formula & symmetry & system & method & Eu isomer shift relative to EuF$_{3}$ [mm/s] & Eu quadrupole coupling constant [mm/s] & zz component of the Eu electric-field-gradient tensor in its principal axis system [×10²¹ V/m²] & η$_{Q}$(Eu) \\
\hline
EuRu$_{2}$GeAs & I4mm, No. 107 & Eu-151 Mossbauer data & r²SCAN & -8.1 & -17.90 & -14.2 & 0.00 \\